DFT results

PET-OMAD-S (machine-learned potential) predicts that FePdAs2Se2 [No. 4] has a unit cell volume of 200.3 Å³, a number of formula units Z of 2 and a volume per atom of 16.69 Å³.
hybrid DFT (HSE06) predicts that Sr4NiS6 (strontium nickel sulfide) [No. 167] has a volume of the conventional unit cell (hexagonal axes) of 1568 Å³ and a number of formula units Z of 6.
r2SCAN+rVV10 gives Ca5Sb3Br [No. 193] a cell volume V (18 atoms) of 513.5 Å³.
DFT (r2SCAN) predicts that NbW3Ru2C3 [P3m1] has a volume of the unit cell (9 atoms) of 112.8 Å³.
DFT (r2SCAN) gives HfPdSi (hafnium palladium silicide) [No. 62] a conventional cell volume of 191.8 Å³ and a number of atoms in the cell of 12.
DFT (r2SCAN) predicts that EuNiSi2 (europium nickel silicide) [No. 63] (remark: not the ground state) has a unit cell volume of 274.6 Å³ and a number of atoms in the cell of 16.
r2SCAN+rVV10 predicts that SrZrSiO5 [No. 15] has a volume of the conventional unit cell (32 atoms) of 427.8 Å³.
HSE03 predicts that MnFe2Pt9 [P4/mmm] (remark: not the ground state) has a unit cell volume (12 atoms) of 178.3 Å³.
hybrid DFT (HSE06) gives InAsO3 [No. 160] a volume of the unit cell (hexagonal axes, Z = 3) of 234.8 Å³.
MACE-MPA-0 (machine-learned potential) gives In2MnSn2S6 (indium manganese tin sulfide) [No. 12] a cell volume (Z = 2) of 519.9 Å³ and a volume per atom of 23.63 Å³.
DFT (PBEsol) predicts that Si2TiO6 [No. 139] has a conventional cell volume of 149.1 Å³ and a number of atoms in the cell of 18.
PET-OMAD-S (machine-learned potential) gives Pb2CaCl6 (lead calcium chloride) [No. 139] a cell volume (Z = 2) of 506.4 Å³.
PET-MAD-S 1.6 (machine-learned potential) gives SnWO5 (tin tungsten oxide) [No. 31] a unit cell volume (Z = 2) of 195.6 Å³ and a volume per atom of 13.97 Å³.
r2SCANh gives FeSe (iron(II) selenide) [No. 119] a unit cell volume (Z = 2) of 92.64 Å³.
DFT (PBEsol) predicts that Ba2TiSnO6 [P4/mmm] has a unit-cell volume of 134.0 Å³ and a number of atoms in the cell of 10.
r2SCAN+rVV10 predicts that Cs8Au2S3 (cesium gold sulfide) [No. 65] has a unit cell volume of 1151 Å³ and a number of formula units Z of 2.